DFT results

BaScSn (I4/mmm, #139) by DFT (PBE) -> total magnetic moment per formula unit 0.00 μB
CuGd$_{3}$O$_{6}$ (P-1, #2) by r²SCAN+rVV10 -> total magnetic moment per formula unit 0.00 μB
AlPd$_{7}$ (Fm-3m, #225) by DFT (PBE) -> total magnetic moment per formula unit 0.00 μB
Pb$_{6}$Rb$_{4}$Sb$_{10}$Zn$_{7}$ (R3c, #161) by hybrid DFT (HSE06) -> total magnetic moment per formula unit 0.00 μB
BaMgO$_{2}$ (P3$_{1}$21, #152) by DFT (r2SCAN) -> total magnetic moment per formula unit 0.00 μB
CaHf$_{2}$O$_{6}$Sr (Pmn2$_{1}$, #31) by DFT (r2SCAN) -> total magnetic moment per formula unit 0.00 μB
BaCoO$_{6}$Os (P312, #149) by DFT (PBEsol) (remark: other calculations of this phase find no net moment) -> total magnetic moment per formula unit 1.00 μB
Ta2Pd9Ag (P4/mmm) by DFT (r2SCAN) -> total magnetic moment per formula unit 0.00 μB
Ge$_{2}$O$_{7}$Y$_{2}$ (P4$_{3}$2$_{1}$2, #96) by HSEsol -> total magnetic moment per formula unit 0.00 μB
Al$_{2}$CoLaMg (P4/mmm, #123) by DFT (r2SCAN) -> total magnetic moment per formula unit 0.00 μB
O$_{3}$SbSr (P2$_{1}$/c, #14) by hybrid DFT (HSE06) -> total magnetic moment per formula unit 0.00 μB
CoGe$_{2}$ (Cmce, #64) by DFT (PBEsol) -> total magnetic moment per formula unit 0.00 μB